formula	symmetry	system	theory	remark	result
Ca$_3$CuRhO$_6$	C2/c	-	r2SCAN	-	elastic constant (C11) 176 GPa; elastic constant (C12) 95.7 GPa; elastic constant (C13) 83.1 GPa; elastic constant (C22) 175 GPa; elastic constant (C23) 63.3 GPa; elastic constant (C33) 228 GPa
Y$_2$ScInS$_6$	R3	v$_{\mathrm{Sc}}$, growth conditions giving the lowest defect formation energy	r2SCAN with HSE06 band edges	further charges may be stable	formation energy with Fermi level in mid gap 1.92 eV
BaGa$_2$Se$_4$ (131)	Cccm	-	r2SCAN+rVV10	-	surface energy 0.49 J/m²
PbInTiBr$_6$	P1	-	r2SCAN+U+rVV10 shifted to the HSE06 gap	-	theoretical onset above band gap 0.12 eV; onset of direct absorption at 10 per μm 3.10 eV; direct absorption at 589 nm 0.00 per μm; efficiency of an ideal solar cell 0.5 μm thick by direct absorption 13.4 %
TaPd$_7$	I4/mmm	-	r2SCAN	-	resistivity times mean free path along worst axis 19.2 ×10⁻¹⁶ Ω m²
Al$_2$SiS$_2$	R$\bar{3}$m	-	HSE06	-	theoretical band gap 1.02 eV
Zr$_2$Ni$_3$Si (0001)	P6$_3$/mmc	NSP calculation	r2SCAN	-	surface energy 2.07 J/m²
U$_2$MnCo$_3$Si$_4$	P$\bar{4}$m2	-	r2SCAN	-	theoretical band gap 0.00 eV
Zn$_5$SeTe$_4$	R$\bar{3}$m	-	SevenNet-0 (machine-learned potential)	-	lowest optical phonon at the zone centre (negative if imaginary) -63.70 cm⁻¹
SrCa$_2$PdPt$_6$B$_2$	R$\bar{3}$m	-	r2SCAN	-	plasma frequency 2.90 eV; rms Fermi velocity 5.18 ×10⁵ m/s; resistivity times mean free path 32.9 ×10⁻¹⁶ Ω m²; lowest plasma frequency 2.56 eV; highest plasma frequency 3.50 eV; resistivity times mean free path along best axis 25.5 ×10⁻¹⁶ Ω m²
Al3AsSe3	Cm	at 300 K	r2SCAN+rVV10	-	frequency below which heat is carried (50%) 53 cm-1; frequency below which heat is carried (90%) 116 cm-1
LaInS$_2$	R$\bar{3}$m	-	HSE06	-	theoretical least direct gap 2.57 eV
TmNiB$_4$ (211)	Pbam	top layer TmNiB$_4$, then TmNiB$_4$	r2SCAN	-	work function 4.08 eV
KAgCrO$_4$	P2$_1$/m	-	r2SCAN shifted to the HSE06 gap	-	refractive index at long wavelengths 2.01; electronic permittivity 4.03; refractive index at 589 nm 2.11; birefringence at long wavelengths 0.168; birefringence at 589 nm 0.229; Abbe number 11
MgCuZn$_3$O$_5$	Imm2	-	PBEsol	-	theoretical band gap 0.00 eV
an amorphous solid of 10.6% BaO, 42.3% Bi2O3, 47.1% SiO2 by moles	-	-	r2SCAN+rVV10	a learned potential made the glass	harmonic heat capacity (100 K) 0.150 J/(g K); harmonic heat capacity (150 K) 0.201 J/(g K); harmonic heat capacity (200 K) 0.239 J/(g K); harmonic heat capacity (250 K) 0.268 J/(g K); harmonic heat capacity (300 K) 0.290 J/(g K); harmonic heat capacity (400 K) 0.321 J/(g K)
Mo$_3$Sb	Pm$\bar{3}$n	+2% equibiaxial strain in (001)	PBEsol	-	volume 16.7 Å³ per atom
Ni$_3$Cu$_3$Zn$_2$B	P$\bar{6}$2m	-	r2SCAN	-	electrons per atom (filled shells, Ni 3d) 8.9; band centre from the Fermi level (filled shells, Ni 3d) -1.98 eV; electrons per atom (filled shells, Cu 3d) 9.8; band centre from the Fermi level (filled shells, Cu 3d) -3.20 eV; electrons per atom (filled shells, Zn 3d) 10; band centre from the Fermi level (filled shells, Zn 3d) -7.62 eV
FePt$_2$Ni	P4/mmm	[001] axis strained uniaxially by -2.25%	r2SCAN+SOC	-	theoretical band gap 0.00 eV
PtSe$_2$/In2Se3-tet van der Waals heterostructure	-	-	HSE06 with r2SCAN's spin-orbit shift	-	theoretical lower sheet's gap 1.504 eV; theoretical upper sheet's gap 1.741 eV
AlGaAs$_2$(110)/Pt$_3$In interface	-	-	r2SCAN	-	interface energy -0.11 J/m²
CaZn$_2$GeSi	I$\bar{4}$m2	-	PBEsol	-	density of states within about 0.2 eV of the Fermi level 0.170 states/eV per atom; Drude plasma energy (mean over directions) 5.505 eV; Drude plasma energy (in the basal plane) 6.609 eV; Drude plasma energy (along c) 1.888 eV; resistivity times mean free path, ρλ (mean over directions) 16.95 10⁻¹⁶ Ω m²; resistivity times mean free path, ρλ (in the basal plane) 11.88 10⁻¹⁶ Ω m²
Ge$_2$N$_2$O	Cm	Ta$_{\mathrm{Ge}}$, 1 in every 12 substituted	HSE06	-	theoretical widest gap near the Fermi level 3.356 eV; theoretical gap between filled and empty levels 0.833 eV; net spin moment of the cell 1 μB; largest spin moment on one atom 0.364 μB
Ni$_3$Rh$_4$Ir$_2$	C2/m	-	r2SCAN	-	states at Fermi level with spin-orbit coupling 1.17 per eV per atom; cohesive energy with spin-orbit coupling 5.27 eV/atom